Computed values

| compound | symmetry | system | functional | remark | result |
|---|---|---|---|---|---|
| Y<sub>3</sub>Cu | Pnma, #62 | - | r2SCAN meta-GGA | - | field gradient Vzz (Cu) 5.44 ×10²¹ V/m²; field gradient's asymmetry (Cu) 0.20; quadrupole coupling size (Cu) 29.0 MHz; highest NQR line (Cu) 14.6 MHz |
| Rb<sub>2</sub>Li<sub>4</sub>BiSb | Pmm2, #25 | - | r2SCAN+rVV10 | - | electrons per atom (filled shells, Rb 4p) 6.0; band centre from the valence band top (filled shells, Rb 4p) -12.23 eV; electrons per atom (filled shells, Bi 6s) 1.7; band centre from the valence band top (filled shells, Bi 6s) -9.78 eV; electrons per atom (filled shells, Bi 6p) 4.8; band centre from the valence band top (filled shells, Bi 6p) -1.20 eV |
| La<sub>4</sub>Al<sub>2</sub>O<sub>9</sub>(001) surface | P2<sub>1</sub>/c, #14 | outermost layer 2 O, subsurface La, La, O, half a plane of O and Al, from the bulk band edges | r2SCAN meta-GGA | - | surface electron affinity 0.71 eV |
| MgCdZn<sub>2</sub>Se<sub>4</sub> | I-42m, #121 | Vac<sub>Se</sub> | r2SCAN+rVV10 with HSE06 band edges | - | zero phonon line (hole capture at charge +1) 1.36 eV; relaxation energy (hole capture at charge +1) 1.27 eV; mean phonon energy (hole capture at charge +1) 14 meV; lower bound on the Huang Rhys factor (hole capture at charge +1) 93.5; classical barrier to nonradiative capture (hole capture at charge +1) 0.00 eV |
| glassy Al<sub>0.79</sub>Ti<sub>0.21</sub>O<sub>1.605</sub> | - | - | r2SCAN+rVV10 | a learned potential made the glass; this method failed its lab check; its conductivities tend to be low | Allen-Feldman thermal conductivity at 300 K 1.45 W/(m K); thermal diffusivity at 300 K 0.570 mm²/s |
| InSb3Se3Te3 | Pm | - | PBE0 | - | theoretical smallest direct gap 1.514 eV |
| Lu<sub>2</sub>SSe<sub>2</sub> | Immm, #71 | - | AM05 | - | hole mass (harmonic mean over directions) 0.330 m_e |
| Y<sub>3</sub>ZnGa<sub>3</sub> | C2/m, #12 | - | r2SCAN meta-GGA | - | electrons per atom (filled shells, Ga 4p) 2.6; band centre from the Fermi level (filled shells, Ga 4p) -2.04 eV |
| CsTlCaO3 | Cmcm | - | r2SCAN meta-GGA | - | theoretical band gap 1.74 eV |
| Zr<sub>5</sub>Ge<sub>3</sub> | P6<sub>3</sub>/mcm, #193 | - | optB88-vdW | - | energy of formation -0.79 eV/atom |
| beta-stannous sulfide | - | free holes | HSE06+SOC | - | Seebeck coefficient at 900 K (doping 1e+18 per cm³) 272 μV/K; Seebeck coefficient at 900 K (doping 1e+19 per cm³) 325 μV/K; Seebeck coefficient at 900 K (doping 1e+20 per cm³) 167 μV/K |
| Cu3Ni | P4/mmm | - | LDA+SOC | - | density of states within about 0.2 eV of the Fermi level 0.573 states/eV per atom |
| C<sub>8</sub>H<sub>8</sub>ClN<sub>3</sub>S | P-1, #2 | - | r2SCAN+rVV10 | - | field gradient Vzz (S) 21.5 ×10²¹ V/m²; field gradient's asymmetry (S) 0.43; quadrupole coupling size (S) 36.0 MHz; highest NQR line (S) 18.6 MHz; field gradient Vzz (Cl) 34.4 ×10²¹ V/m²; field gradient's asymmetry (Cl) 0.12 |
| AgSbSBr<sub>2</sub> | Cmcm, #63 | - | r2SCAN+rVV10 | - | hole density of states mass 1.2 m_e; effective density of valence states at 300 K 3.5e+19 per cm³; distance to the next valence band 0.48 eV |
| SnSe2 | - | Bi substituting for Se in a sheet, 1 in 24 | HSE06 hybrid DFT | doubtful: it includes the strain energy of another functional's geometry | substitution energy 2.20 eV |
| ErAgGe | P-62m | - | r2SCAN+SOC | The undoped crystal's own electrons and holes change the coefficient by 10 μV/K or more up to 10²⁰ per cm³ at 300 K, up to 10²¹ at 600 K and up to 10²¹ at 900 K, and the second set's often at heavier doping and lower temperature too. Those values, of which some even have their sign reversed, hang on the overlap, and on giving electrons and holes the same relaxation time. r2SCAN can close a real gap. In the DFT code and without spin-orbit coupling, HSE06 gives these bands no gap | undoped conductivity over relaxation time (300 K) 37 ×10¹⁸ per Ω m s; undoped conductivity over relaxation time (600 K) 40 ×10¹⁸ per Ω m s; undoped conductivity over relaxation time (900 K) 45 ×10¹⁸ per Ω m s |